Computed values

r2SCAN meta-GGA predicts that Zr₅In₂C₃ (R3̄m) has a formation enthalpy of -0.88 eV atom⁻¹.
DFT (PBEsol) gives Tl5AsS4 (Cm) a formation enthalpy of -0.27 eV atom⁻¹.
r2SCAN+U predicts that chromic fluoride (R3̄c) has a V/N of 11.6 A^3/atom.
DFT (PBEsol) predicts that AgGaSn (R3m) has a density of electronic states g(E) within roughly 0.2 eV on either side of the Fermi level of 0.390 states/eV per atom, an average electron speed at the Fermi level of 10.17 10⁵ m/s, a C11 of 65.29 GPa, a C12 of 60.81 GPa, a C13 of 60.82 GPa and a C33 of 116.9 GPa.
r2SCAN meta-GGA gives SmO₂H (R3̄m) a V/N of 13.2 A^3/atom.
r2SCAN meta-GGA gives AlB2-type CaGa2 (P6/mmm) a density of 4.35 g/cm^3, a ΔE vs. competing phases of 20 meV/atom, an E_coh per atom of 3.17 eV atom⁻¹ and a Fermi-level density of states of 0.45 per eV per atom.
HSE06@PBE gives caesium lithium sulphate (P6₃) a calculated largest E_g near the Fermi energy of 7.159 eV and a calculated highest occupied to lowest unoccupied eigenvalue gap of 7.159 eV.
PBE+D3(BJ) predicts that a sheet of cadmium dichloride (R3̄m) (layer count 2) has a cleaving energy of 0.20 J/m^2.